DFT results

| formula | symmetry | case | theory | remark | result |
|---|---|---|---|---|---|
| Sr2ZnReO6 | P21/c, monoclinic | - | r²SCAN | - | average partial charge on strontium by Bader partitioning 1.64 e; average partial charge on zinc by Bader partitioning 1.41 e; average partial charge on rhenium by Bader partitioning 2.81 e; average partial charge on oxygen by Bader partitioning -1.25 e |
| Tl2AgIn3F12 | R-3m, rhombohedral | - | r2SCAN + spin-orbit coupling | - | spin splitting of the valence band 0.00 meV; valence-band spin-splitting constant 0.00 eV Å; conduction-band spin splitting 0.00 meV; k-linear conduction-band spin-splitting coefficient 0.00 eV Å |
| BaTa2O3(PO4)2 | R-3m, rhombohedral | - | r2SCAN shifted to the HSE06 gap | - | n_o(589 nm) 1.85; index of refraction along c at a wavelength of 589 nm 1.83 |
| Ta2TeO8 | P21/c, monoclinic | (100) face | r²SCAN | - | γ_surf 0.95 J m⁻² |
| HoSCl | Pmmn | - | r2SCAN+rVV10 | - | average partial charge on holmium by Bader partitioning 2.03 e; average partial charge on sulfur by Bader partitioning -1.31 e; average partial charge on chlorine by Bader partitioning -0.73 e |
| CaPd2Zn2 | I4/mmm | - | r²SCAN | - | volume-specific absorption cross-section σ_abs/V of a small sphere in H₂O (400–700 nm) 30 μm²/μm³; volume-specific absorption cross-section σ_abs/V of a small sphere in H₂O (700–1350 nm) 3.9 μm²/μm³ |
| Pb2TeI2 | R-3m, rhombohedral | - | r2SCAN+rVV10 | - | harmonic average of the effective mass of holes over crystal directions 0.425 m0 |
| amorphous Si79Al21 oxynitride with 21% N | - | - | r2SCAN+rVV10 | a learned potential made the glass | vibrational specific heat (harmonic, T = 500 K) 0.975 J/(g K); vibrational specific heat (harmonic, T = 600 K) 1.04 J/(g K) |
| HfTiMoCo | P4mm, tetragonal | - | LDA | - | atomic volume 14.8 Å³ per atom |
| ScZrPd2Zn2 | P-3m1, trigonal | - | r²SCAN | - | 3d-projected local density of states at the Fermi level per eV per scandium atom 0.98; 4d-projected local density of states at the Fermi level per eV per zirconium atom 1.21; 4d-projected local density of states at the Fermi level per eV per palladium atom 0.19; 3d-projected local density of states at the Fermi level per eV per zinc atom 0.008 |
| BaYCuSeS2 | Cmcm, orthorhombic | - | r²SCAN | - | ω_LO,max 291 cm^-1 |
| CoBi2O6 | P-31m, trigonal | +2.4% [0001] uniaxial strain, lateral dimensions fixed | SevenNet-l3i5 (machine-learned potential) | - | lowest q = 0 optical phonon frequency ν_opt (minus sign if imaginary) 44.22 cm^-1 |